Calculated properties

Sc3Pd on amorphous ZrO2 / r²SCAN (remark: a learned potential made the glass; this method failed a lab check: effective work function on HfO₂) / effective work function 3.582 eV